Computed values

Q: What does PET-MAD-S 1.6 (machine-learned potential) give for YGe2TaO8 (I-4)?
A: The min. optical phonon freq. at Γ (imag. as negative) is 145.5 cm^-1, the directionally averaged lattice thermal conductivity κ_L at 300 K is 7.632 W m⁻¹ K⁻¹, the κ_ph(300 K) perpendicular to the c axis is 9.471 W m⁻¹ K⁻¹, the lattice contribution to the c-axis thermal conductivity at 300 K is 3.955 W m⁻¹ K⁻¹ and the orientation-averaged phonon thermal conductivity at 300 K for isotopically pure material is 7.673 W m⁻¹ K⁻¹.

Task: estimate the HSE12 result for Mg2BC2 (I4/mmm).
Answer: min. optical phonon freq. at Γ (imag. as negative) 231.8 cm^-1